Simulation summary

crystal & space group & system & method & V/N [A^3/atom] \\
\hline
D022 niobium trialuminide & I4/mmm, no. 139 & at p = 15 GPa & DFT (PBE) & 14.5 \\